Simulation summary

Rb5AgBi2 [P63/mmc] by r2SCAN+rVV10 -> bismuth 6p occupation number per atom 4.6, occupied Bi 6p band centre relative to the VBM -0.70 eV
Ca3(PO4)2 [P21/c] by DFT-r2SCAN -> phosphorus 3p occupation number per atom 1.0, occupied P 3p band centre relative to the VBM -4.50 eV, oxygen 2p occupation number per atom 5.2, occupied O 2p band centre relative to the VBM -2.21 eV